DFT results

* Zr2Au2In(100) surface in P4/mbm, half a plane of In termination above Au: r2SCAN In surface-atom displacement along the outward normal, referenced to the slab center -0.14 Å
* U2O2Cl5(100) surface in Cmmm, 2 Cl termination above U2O2Cl: r2SCAN Cl surface-atom displacement along the outward normal, referenced to the slab center 0.56 Å
* A15 Nb3Al(100) surface in Pm-3n, half a plane of Nb termination above Nb2Al: r2SCAN Nb surface-atom displacement along the outward normal, referenced to the slab center -0.11 Å
* ScAlCO(10-11) surface in R-3m, half a plane of Sc termination above O: r2SCAN Sc surface-atom displacement along the outward normal, referenced to the slab center -0.16 Å
* ZnTa2N4(110) surface in Fd-3m, half a plane of Ta termination above N: r2SCAN Ta surface-atom displacement along the outward normal, referenced to the slab center -0.18 Å
* Ba3BAsS7(102) surface in Pnma, 2 S termination above Ba2S2: r2SCAN+rVV10 S surface-atom displacement along the outward normal, referenced to the slab center -0.23 Å
* Hf4CuP(100) surface in P4/mcc, half a plane of Cu termination above Hf: r2SCAN Cu surface-atom displacement along the outward normal, referenced to the slab center -0.07 Å
* Ca2Ir2In(011) surface in Immm, half a plane of In termination above CaIr: r2SCAN In surface-atom displacement along the outward normal, referenced to the slab center -0.06 Å
* wollastonite-2M (CaSiO3), (10-2) slab, O (out of Ca2O) termination above 2 Ca (out of Ca2O) and O: r2SCAN O surface-atom displacement along the outward normal, referenced to the slab center -0.12 Å
* Sr2Rh3Ir(01-12) surface in R-3m, half a plane of RhIr termination above Sr: r2SCAN Rh surface-atom displacement along the outward normal, referenced to the slab center -0.23 Å, Ir surface-atom displacement along the outward normal, referenced to the slab center -0.40 Å
* Hg2Ge2AsP3(20-1) surface in C2, half a plane of P termination above Hg: r2SCAN P surface-atom displacement along the outward normal, referenced to the slab center -0.33 Å
* Nb3B4(101) surface in Immm, B termination above Nb and B: r2SCAN B surface-atom displacement along the outward normal, referenced to the slab center -0.15 Å
* CoSF(001) surface in P2/m, half a plane of F termination above half a plane of Co, half a plane of F and S: r2SCAN F surface-atom displacement along the outward normal, referenced to the slab center 0.04 Å
* M-YTaO4(11-1) surface in C2/c, O termination above Y: r2SCAN O surface-atom displacement along the outward normal, referenced to the slab center -0.03 Å
* C7H3NO4Pb(10-1) surface in P2_1/c, H (out of OH2) termination above O (out of CO), CH, C, O, half a plane of Pb2C4, O, C (out of CO), C, OH (out of OH2) and N: r2SCAN+rVV10 H surface-atom displacement along the outward normal, referenced to the slab center -0.03 Å
* BaPt3(10-11) surface in R-3m, half a plane of Pt termination above Pt and Ba: r2SCAN Pt surface-atom displacement along the outward normal, referenced to the slab center -0.12 Å
* Cs3AlGe2O7(061) surface in C2/c, half a plane of O termination above AlO (out of CsAlGe2O2), Cs, CsGe2O (out of CsAlGe2O2), half a plane of O and CsO: r2SCAN O surface-atom displacement along the outward normal, referenced to the slab center 0.00 Å
* FeSeS(010) surface in Pmn2_1, Se termination above Fe: r2SCAN Se surface-atom displacement along the outward normal, referenced to the slab center 0.06 Å
* Y3ZrN4 in Cmmm, (110) surface, ending in half a plane of Y over 2 N: r2SCAN Y surface-atom displacement along the outward normal, referenced to the slab center -0.18 Å
* HfNbGaC in P-3m1, (10-11) surface, ending in half a plane of C over Ga: r2SCAN C surface-atom displacement along the outward normal, referenced to the slab center -0.19 Å
* LuNbO4(010) surface in P2/c, 2 O termination above Lu: r2SCAN O surface-atom displacement along the outward normal, referenced to the slab center -0.01 Å
* MnSiO3(110) surface in C2/c, O termination above Mn: r2SCAN+U O surface-atom displacement along the outward normal, referenced to the slab center 0.01 Å
* SeO2(100) surface in P4_2/mbc, O termination above SeO2: r2SCAN+rVV10 O surface-atom displacement along the outward normal, referenced to the slab center 0.12 Å
* ScZrN2(100) surface in P4/mmm, half a plane of ZrN termination above ScN: r2SCAN Zr surface-atom displacement along the outward normal, referenced to the slab center -0.24 Å, N surface-atom displacement along the outward normal, referenced to the slab center -0.13 Å
* MgHf2Pt2(201) surface in P4/mbm, Pt termination above Hf: r2SCAN Pt surface-atom displacement along the outward normal, referenced to the slab center -0.24 Å
* SrPdP in P63/mmc, (0001) surface, ending in half a plane of Sr over PdP: r2SCAN Sr surface-atom displacement along the outward normal, referenced to the slab center -0.37 Å
* GeAsTe3(10-12) surface in P-31m, Te termination above Te, GeAs, Te and Te: r2SCAN+rVV10 Te surface-atom displacement along the outward normal, referenced to the slab center -0.07 Å
* CaGa2Al2 in I4/mmm, (001) surface, ending in half a plane of Ca over Ga: r2SCAN Ca surface-atom displacement along the outward normal, referenced to the slab center -0.14 Å
* UNi2Ge2(103) surface in I4/mmm, Ni termination above Ge: r2SCAN Ni surface-atom displacement along the outward normal, referenced to the slab center -0.58 Å
* Bi3SbTe6(10-1) surface in P2_1/m, Te termination above Bi: r2SCAN+rVV10 Te surface-atom displacement along the outward normal, referenced to the slab center 0.05 Å
* MnNb2Se4(20-1) surface in C2/m, Se termination above Se and Nb: r2SCAN Se surface-atom displacement along the outward normal, referenced to the slab center 0.03 Å
* VB2O4 in C2/c, (100) surface, ending in B over O: r2SCAN+U B surface-atom displacement along the outward normal, referenced to the slab center -0.30 Å